Compound	Space group	Case	Functional	Remark	Result
Ba3Ca2Si2N6	C2/c	P incorporated on the Si sublattice (P_Si), growth conditions giving the lowest defect formation energy	r2SCAN with HSE06 band edges	further charges may be stable	E_form at the VBM (q = +1) -1.64 eV; E_form at the VBM (q = -1) 3.92 eV
Na2PbGe2Te4	C2/m	-	DFT (PBEsol)	-	theoretical bandgap energy 0.52 eV
Cs2MnGeCl6	Fm-3m	-	r2SCAN+U+rVV10	-	total magnetic moment per atom 0.00 Bohr magnetons per atom
Sr5O(PO4)3	P63/m	-	r2SCAN and HSE06	-	optical dielectric constant 2.66; ionic contribution to the dielectric constant 6.48; n 1.63; birefringence Δn 0.018; sub-bandgap reflectance 0.058; electronic polarizability 25.7 Å³ per formula unit
chalcopyrite CdSnP2	I-42d	+2.25% shear strain between [001] and [100]	DFT (PBEsol)	-	lowest optical-branch frequency at the BZ center (negative for an imaginary mode) 56.10 cm^-1
(C2H6OS)(CH2Cl2)	P-1	-	r2SCAN+rVV10	-	⟨q_Bader⟩(C) -0.08 e; ⟨q_Bader⟩(H) 0.10 e; ⟨q_Bader⟩(O) -1.35 e; ⟨q_Bader⟩(S) 1.32 e; ⟨q_Bader⟩(Cl) -0.26 e
Mg4LaZn3	P4/mmm	-	PET-MAD-S 1.6 (machine-learned potential)	-	lowest optical-branch frequency at the BZ center (negative for an imaginary mode) 69.18 cm^-1
KBiO2	C2/c	(010) plane strained biaxially by +3%	DFT (r2SCAN)	-	lowest optical-branch frequency at the BZ center (negative for an imaginary mode) 68.10 cm^-1; ε∞ (isotropic average) 3.924; long-wavelength refractive index n∞ averaged over polarisation directions 1.981